First-principles data

Compound, Symmetry, Functional, Result
rhombohedral Al1 In1 O3, R3m, DFT-PBEsol, "conventional cell volume (hexagonal axes, Z = 3) 163.3 Å³; volume per atom 10.88 Å³"
monoclinic O6 Th1 W1 Zn1, Cm, DFT (r2SCAN), volume of the conventional unit cell 245.7 Å³; number of formula units Z 2
orthorhombic Sr2CuO3 (distrontium cuprate), Immm, DFT-PBEsol, conventional cell volume 171.3 Å³; number of formula units Z 2
Cu3Au-type MnPt3, -, r2SCAN+rVV10, unit cell volume (Z = 1) 59.02 Å³; volume per atom 14.76 Å³
monoclinic Ag2 Cd1 S4 Sn1, Pm, DFT (r2SCAN), volume of the conventional unit cell (8 atoms) 198.6 Å³; volume per atom 24.82 Å³
orthorhombic Co5 Sc2 Zn5, Pmmm, DFT (r2SCAN), conventional cell volume (12 atoms) 169.9 Å³
orthorhombic Al1 In5 P4 Sb2, Pmm2, DFT (r2SCAN), cell volume V (Z = 1) 331.6 Å³
CsBSe2, C2/c, r2SCAN+rVV10, cell volume 456.3 Å³; number of atoms in the cell 16
tetragonal Al1 Au4, I4/m, DFT (r2SCAN), unit cell volume 169.9 Å³; number of formula units Z 2
ScGa2Y3N6, C2/m, DFT (r2SCAN), cell volume V (Z = 2) 297.8 Å³
tetragonal Gd1 Ge2 Pd2, I4/mmm, DFT (r2SCAN), unit cell volume (Z = 2) 183.8 Å³
Fe2Ni, Immm, MACE-MPA-0 (machine-learned potential), volume of the conventional unit cell 69.10 Å³; number of atoms in the cell 6